Crystal  Space group  Method  Result
Y<sub>2</sub>Mo<sub>2</sub>Si<sub>2</sub>C  C2/m  r²SCAN  interband ε2 (0.5 eV) 40; interband ε2 (0.75 eV) 31; interband ε2 (1 eV) 29; interband ε2 (1.25 eV) 26; interband ε2 (1.5 eV) 22; interband ε2 (2 eV) 20
La<sub>2</sub>Cu<sub>4</sub>GaAl<sub>3</sub>  P-4m2  r²SCAN  interband ε2 (0.5 eV) 67; interband ε2 (0.75 eV) 39; interband ε2 (1 eV) 30; interband ε2 (1.25 eV) 23; interband ε2 (1.5 eV) 16; interband ε2 (2 eV) 13
BaCu<sub>4</sub>As<sub>2</sub>  R-3m  r²SCAN  interband ε2 (0.5 eV) 10; interband ε2 (0.75 eV) 8.6; interband ε2 (1 eV) 9.0; interband ε2 (1.25 eV) 9.0; interband ε2 (1.5 eV) 15; interband ε2 (2 eV) 18
Pd<sub>8</sub>AuGe<sub>2</sub>  Immm  r²SCAN  interband ε2 (3 eV) 10; interband ε2 (5 eV) 5.4
Lu7Pd2Te2  Imm2  r²SCAN  interband ε2 (0.5 eV) 43; interband ε2 (0.75 eV) 30; interband ε2 (1 eV) 25; interband ε2 (1.25 eV) 21; interband ε2 (1.5 eV) 21; interband ε2 (2 eV) 13
Ti<sub>3</sub>CrIr<sub>2</sub>  P4/mmm  r²SCAN  interband ε2 (0.5 eV) 56; interband ε2 (0.75 eV) 45; interband ε2 (1 eV) 39; interband ε2 (1.25 eV) 35; interband ε2 (1.5 eV) 31; interband ε2 (2 eV) 28
Ba2Au6SiBi  R-3m  r²SCAN  interband ε2 (3 eV) 10; interband ε2 (5 eV) 5.1
Cs<sub>3</sub>Ca<sub>4</sub>F<sub>12</sub>  Im-3m  r²SCAN  interband ε2 (3 eV) 0.00; interband ε2 (5 eV) 0.00
Ca<sub>2</sub>Ir<sub>3</sub>ZnAl<sub>4</sub>  P-4m2  r²SCAN  interband ε2 (3 eV) 11; interband ε2 (5 eV) 4.5
TiPt<sub>3</sub>Al  C2/c  r²SCAN  interband ε2 (3 eV) 18; interband ε2 (5 eV) 9.5
InZr<sub>5</sub>S<sub>8</sub>  C2/m  r²SCAN  interband ε2 (0.5 eV) 38; interband ε2 (0.75 eV) 27; interband ε2 (1 eV) 20; interband ε2 (1.25 eV) 14; interband ε2 (1.5 eV) 7.7; interband ε2 (2 eV) 3.8
Sc<sub>4</sub>Sb<sub>2</sub>N  I4/mmm  r²SCAN  interband ε2 (0.5 eV) 52; interband ε2 (0.75 eV) 32; interband ε2 (1 eV) 24; interband ε2 (1.25 eV) 15; interband ε2 (1.5 eV) 7.3; interband ε2 (2 eV) 6.4
BaSrBi  F-43m  r²SCAN+rVV10  interband ε2 (0.5 eV) 0.65; interband ε2 (0.75 eV) 0.23; interband ε2 (1 eV) 0.78; interband ε2 (1.25 eV) 4.4; interband ε2 (1.5 eV) 3.6; interband ε2 (2 eV) 2.6
SrLaNi2As2  P-3m1  r²SCAN  interband ε2 (3 eV) 7.6; interband ε2 (5 eV) 6.2
URh6In  P4/mmm  r²SCAN  interband ε2 (0.5 eV) 67; interband ε2 (0.75 eV) 67; interband ε2 (1 eV) 60; interband ε2 (1.25 eV) 53; interband ε2 (1.5 eV) 44; interband ε2 (2 eV) 31
BaPd<sub>5</sub>Bi<sub>2</sub>  Immm  r²SCAN  interband ε2 (0.5 eV) 64; interband ε2 (0.75 eV) 37; interband ε2 (1 eV) 27; interband ε2 (1.25 eV) 23; interband ε2 (1.5 eV) 21; interband ε2 (2 eV) 15
LaNi<sub>2</sub>Al  R-3m  r²SCAN  interband ε2 (0.5 eV) 39; interband ε2 (0.75 eV) 23; interband ε2 (1 eV) 25; interband ε2 (1.25 eV) 23; interband ε2 (1.5 eV) 23; interband ε2 (2 eV) 16
rock-salt yttrium monosulfide  Fm-3m  r²SCAN  interband ε2 (0.5 eV) 4.5; interband ε2 (0.75 eV) 2.0; interband ε2 (1 eV) 1.3; interband ε2 (1.25 eV) 1.2; interband ε2 (1.5 eV) 1.1; interband ε2 (2 eV) 1.0
YPdAs  P6<sub>3</sub>/mmc  r²SCAN  interband ε2 (0.5 eV) 18; interband ε2 (0.75 eV) 4.0; interband ε2 (1 eV) 2.5; interband ε2 (1.25 eV) 20; interband ε2 (1.5 eV) 24; interband ε2 (2 eV) 19
Zn7Al2  P-31m  r²SCAN  interband ε2 (3 eV) 12; interband ε2 (5 eV) 1.6
Ti<sub>2</sub>Rh<sub>3</sub>Zn  P4/mmm  r²SCAN  interband ε2 (3 eV) 25; interband ε2 (5 eV) 12
TaVAl<sub>2</sub>  P4/mmm  r²SCAN  interband ε2 (0.5 eV) 94; interband ε2 (0.75 eV) 61; interband ε2 (1 eV) 46; interband ε2 (1.25 eV) 38; interband ε2 (1.5 eV) 31; interband ε2 (2 eV) 18
Sr<sub>3</sub>Y<sub>3</sub>MgSe<sub>8</sub>  R-3m  r²SCAN+rVV10  interband ε2 (3 eV) 0.45; interband ε2 (5 eV) 5.0
Ca3Ga4Ge4  Immm  r²SCAN  interband ε2 (3 eV) 18; interband ε2 (5 eV) 5.7